DFT results

r2SCAN predicts that Y2Mn3Si5 (P4/mnc, tetragonal) has a net magnetic moment μ of 0.17 μB per atom.